We ran r2SCAN meta-GGA on Sc2TiO5 (space group Cmcm) (at 600 K) and found that its cutoff frequency for 50% of the phonon heat transport is 87 1/cm and its cutoff frequency for 90% of the phonon heat transport is 319 1/cm. When TlScHf2S6 (space group No. 162) is calculated with r2SCAN meta-GGA, the magnetic moment is 0.0 Bohr magnetons per atom.